First-principles data

Within hybrid DFT (HSE06), monoclinic RuPS (P21/c) is found to have a valence band complexity factor Nv*K* from HSE06 of 2.1, a hole mass mh along the lowest-mass direction with the HSE06 hybrid functional of 0.37 m₀, a HSE06 hole effective mass along the heaviest direction of 4.76 m₀, a smallest HSE06-calculated vertical energy distance from the hole band to the next band near the VB edge of 0.05 eV, an assured hole complexity factor calculated with the HSE06 hybrid functional of 2.1 and an assured hole DOS mass mdh calculated with the HSE06 hybrid functional of 1.34 m₀.